Calculated properties

r2SCAN shifted to the HSE06 gap gives the potassium europium copper hydride KEuCuH4 [P2_1/m, monoclinic] a computed absorption onset energy minus bandgap of 0.02 eV, a photon energy hν at the 10 per micron onset of direct absorption of 2.43 eV, a coefficient of direct absorption for 589 nm light of 0.00 per μm and a maximum theoretical PV efficiency for a 0.5-micrometer-thick absorber (direct absorption only) of 17.3 %. DFT-r2SCAN predicts that the (100) surface of Nb3P [P42/n] (ending in Nb over P) has an E_vac − EF of 3.9 eV. r2SCAN+rVV10 predicts that the rubidium promethium uranium sulfide Rb2Pm2US6 [C2/m, monoclinic] has a 3p orbital population per S atom (occupied states) of 4.7 and a band center ε_3p − E_VBM of occupied S states of -2.57 eV. r2SCAN+rVV10 with HSE06 band edges predicts that a Mg-for-In substitution in CdInPS [R3m, rhombohedral] has a transition level ε(0/1-) measured from the VBM of 0.06 eV and a transition level ε(0/1-) measured down from the CBM of 1.52 eV. DFT-r2SCAN gives ErPt3 [Pm-3m] a Re εr at 633 nm wavelength of 17 and an ε″(633 nm) of 15. DFT-r2SCAN gives the Ca-Sc-Mg-Sn compound CaScMg7Sn [Amm2, orthorhombic] a density of 2.55 g/cc, an energy above the convex hull of competing phases of 43 meV/atom, a cohesive energy of 2.31 eV/atom and a density of states at the Fermi level of 0.51 per eV per atom. DFT-r2SCAN predicts that the Sr-La-Y-Co compound SrLa2YCo [P4/mmm, tetragonal] has an interstitial electron count per f.u. of 0.04. DFT-r2SCAN predicts that the bismuth magnesium plutonium oxide BiMgPuO6 [P-31c, trigonal] has a net spin moment of 0.0 μ_B/atom. r2SCAN+rVV10 gives Sn2O3 [C2/m] (at 300 K) an isochoric heat capacity Cv of 2.09 MJ/(m³ K) and a cubic force at classical thermal amplitudes (% of harmonic) of 16. r2SCAN+rVV10 with HSE06 band edges predicts that Ba3As2O8(0001) covered by SnSe2(0001) has a valence band offset of SnSe2 with respect to Ba3As2O8 of -0.03 eV and a conduction band offset of SnSe2 with respect to Ba3As2O8 of -5.03 eV. r2SCAN+rVV10 predicts that the rubidium lanthanum cerium sulfide Rb4LaCe3S8 [R-3m, rhombohedral] has an E_f of -2.1 eV/atom. DFT-PBEsol predicts that a neutral W vacancy in Nb-W-Mo compound NbWMo6 [P4/mmm, tetragonal] (32-atom host supercell) has a N(E) within ~0.4 eV of EF of 0.630 states/eV per atom.